BiPdCa in F-43m, #216 | DFT (PBEsol) | electrical resistivity at 300 K: 28.6 μΩ cm
GaNi in P6/mmm, #191 | DFT (PBEsol) | electrical resistivity at 300 K: 7.0 μΩ cm
MoW₂ in P-3m1, #164 | DFT (PBEsol) | electrical resistivity at 300 K: 5.3 μΩ cm
Ag | DFT (PBEsol) | electrical resistivity at 300 K: 1.6 μΩ cm; vs experimental value: resistivity 1.59 μΩ cm (DC)